formula  symmetry  functional  remark  average hole effective mass (HSE06) [m0]
Mo3FeS4  #2  HSE06 with spin-orbit coupling where it matters, averaged at 300 K, over all directions  without spin-orbit coupling  1.53